Calculated properties

We ran PBEsol+DMFT on Ta3Nb3Pt2 in Pmm2 and found that its electronic specific heat coefficient C_el/T is 25.592 mJ/(mol K²).

We ran r2SCAN+rVV10 on Y5InSe4 in I4/m, No. 87 and found that its E_above_hull is 0.0 meV atom⁻¹, its atomization energy per atom is 5.29 eV atom⁻¹, its electronic density of states at the Fermi level N(E_F) is 0.32 per eV per atom, its γ_bare is 7.6 mJ/(mol K²) and its crystallographic density D_x is 5.83 g/cm^3.

We ran r²SCAN on Ca2NiSn3 in Cm and found that its E_above_hull is 82 meV atom⁻¹, its atomization energy per atom is 3.59 eV atom⁻¹, its electronic density of states at the Fermi level N(E_F) is 0.58 per eV per atom, its γ_bare is 8.28 mJ/(mol K²), its crystallographic density D_x is 5.61 g/cm^3 and its spin-orbit-corrected formation energy per atom is -0.491 eV atom⁻¹.

When La5ZnSi3 in P-62m, No. 189 is calculated with r²SCAN, the E_above_hull is 102 meV atom⁻¹, the atomization energy per atom is 4.47 eV atom⁻¹, the electronic density of states at the Fermi level N(E_F) is 0.71 per eV per atom, the γ_bare is 15.12 mJ/(mol K²) and the crystallographic density D_x is 5.65 g/cm^3.

When Ca6Ni2Cu in Immm, No. 71 is calculated with r²SCAN, the E_above_hull is 86 meV atom⁻¹, the atomization energy per atom is 2.85 eV atom⁻¹, the electronic density of states at the Fermi level N(E_F) is 0.65 per eV per atom, the γ_bare is 13.77 mJ/(mol K²) and the crystallographic density D_x is 2.81 g/cm^3.

We ran PET-MAD, harmonic, on a structure that the potential relaxed and DFT didn't on La3Si3Sb in Cmcm, No. 63 and found that its edge ratio ν_high/ν_low of the lowest-lying vibrational band gap predicted by an ML potential (1 for a gapless spectrum) is 1.32, its ZPE (MLIP) is 27.0 meV atom⁻¹ and its harmonic lattice entropy at 298 K from ML force field phonons is 264.6 J/(mol K).

We ran r²SCAN on TiTa3 in P4/mmm and found that its E_above_hull is 63 meV atom⁻¹, its atomization energy per atom is 7.08 eV atom⁻¹, its electronic density of states at the Fermi level N(E_F) is 1.32 per eV per atom, its γ_bare is 12.40 mJ/(mol K²), its crystallographic density D_x is 13.75 g/cm^3 and its spin-orbit-corrected formation energy per atom is 0.048 eV atom⁻¹.

We ran r²SCAN on Yb4OCl6 in P63mc, No. 186 and found that its isochoric molar heat capacity at 50 K is 106 J/(mol K), its isochoric molar heat capacity at 100 K is 188 J/(mol K), its isochoric molar heat capacity at 200 K is 242 J/(mol K), its isochoric molar heat capacity at 298 K is 258 J/(mol K), its isochoric molar heat capacity at 600 K is 271 J/(mol K) and its isochoric molar heat capacity at 1000 K is 273 J/(mol K).